[HSE06+SOC] InMgYS4 [Imma], p-type conduction: peak thermoelectric power factor per relaxation time at 300 K = 13 ×10¹⁰ W/(m K² s), peak thermoelectric power factor per relaxation time at 600 K = 35 ×10¹⁰ W/(m K² s), peak thermoelectric power factor per relaxation time at 900 K = 51 ×10¹⁰ W/(m K² s)
[r2SCAN] Cd2Dy [P6/mmm] (remark: metallic, and in good metals electrons carry most of the heat): κel at 300 K from the Wiedemann–Franz relation = 25 W/mK, K/μ = 1.79, longitudinal sound velocity = 3.49 km s⁻¹, shear wave velocity = 1.97 km s⁻¹, average speed of sound = 2.20 km s⁻¹, Debye temperature (ΘD) = 227 K, minimum lattice thermal conductivity κ_min = 0.50 W/mK
[r2SCAN] Au3AgBa3 [Imm2]: CIE 1976 lightness = 75, CIE 1976 a* coordinate = -2, b* = 5, C* = 6
[HSE06+SOC] ScLiSiO4 [Pnma], electrons in the conduction band: Seebeck coefficient (1e+18 cm⁻³ doping, 600 K) = -719 μV K⁻¹, Seebeck coefficient (1e+19 cm⁻³ doping, 600 K) = -521 μV K⁻¹, Seebeck coefficient (1e+20 cm⁻³ doping, 600 K) = -330 μV K⁻¹, Seebeck coefficient (1e+21 cm⁻³ doping, 600 K) = -172 μV K⁻¹
[r2SCAN] Ba3AlB3O9 [R-3]: electric field gradient Vzz at Ba = -12.3 ×10²¹ V/m², ηQ(Ba) = 0.54, absolute value of eQV_zz/h at the barium nucleus = 70.1 MHz, frequency of the uppermost Ba NQR line = 36.7 MHz, electric field gradient Vzz at B = 2.75 ×10²¹ V/m², ηQ(B) = 0.09
[r2SCAN] cuspidine (Ca4Si2O7F2): average partial charge on calcium by Bader partitioning = 1.65 e, average partial charge on silicon by Bader partitioning = 3.31 e, average partial charge on oxygen by Bader partitioning = -1.64 e, average partial charge on fluorine by Bader partitioning = -0.85 e
[HSE06] PbPdF6 [R-3m], (11-20) slab, 3.7-Å-thick slab: surface energy = 0.1 J m⁻²
[r2SCAN] PdIrRhTa [Pmmm]: plasma frequency = 4.67 eV, RMS Fermi velocity = 4.06 ×10⁵ m/s, resistivity–mean free path product (ρλ) = 10.6 ×10⁻¹⁶ Ω m², minimum plasma frequency = 4.39 eV, maximum plasma frequency = 4.89 eV, resistivity scaling figure of merit ρλ for the best axis = 9.10 ×10⁻¹⁶ Ω m²
[r²SCAN+rVV10] BiGa2As [P-4m2]: electric field gradient Vzz at Ga = 0.28 ×10²¹ V/m², ηQ(Ga) = 0.24, absolute value of eQV_zz/h at the gallium nucleus = 1.14 MHz, frequency of the uppermost Ga NQR line = 0.575 MHz, electric field gradient Vzz at Bi = 7.28 ×10²¹ V/m², ηQ(Bi) = 0.00
[r2SCAN] Rb2Si4O9 [P63/m], at T = 300 K: lattice component of thermal conductivity (κl) = 5.3 W/mK, lattice thermal conductivity κ_pure of isotopically pure material = 5.3 W/mK, κ_lat (grain size 100 nm) = 4.0 W/mK, lattice heat diffusivity = 2.4 mm²/s, isochoric heat capacity Cv = 2.16 MJ/(m³ K), anharmonic phonon line width in % of frequency (heat-capacity-weighted average) = 1.4
[PET-OMat-S (machine-learned potential)] chalcopyrite CdGeP2 [I-42d], under uniaxial strain of -1% in the [001] direction: lowest optical-branch frequency at the BZ center (negative for an imaginary mode) = 62.45 cm^-1
[r2SCAN] LaCoP [I41md], -0.8% biaxial strain in the (001) plane: lowest optical-branch frequency at the BZ center (negative for an imaginary mode) = 83.52 cm^-1
[r²SCAN+rVV10] C17H12N2 [P-1]: theoretical minimum vertical gap between the valence and conduction bands = 2.98 eV
[r²SCAN with HSE06 band edges] Ag2BeGeSe4 [I-4], Se vacancy: charge-state transition level (2+/+) referenced to the VBM = 0.21 eV, charge-state transition level (2+/+) under the CBM = 1.48 eV, charge-state transition level (+/0) referenced to the VBM = 0.39 eV, charge-state transition level (+/0) under the CBM = 1.30 eV, charge-state transition level (0/2-) referenced to the VBM = 1.47 eV, charge-state transition level (0/2-) under the CBM = 0.23 eV
[r2SCAN] ReSi [P213]: theoretical bandgap energy = 0.0 eV [measured: band gap = 0 eV (FeSi type, a metal, no gap)]
[r2SCAN] ZnVCaF6 [P312], +1.2% biaxial strain parallel to (0001) (remark: without LO-TO splitting): highest-frequency Γ mode without LO–TO splitting = 447 cm^-1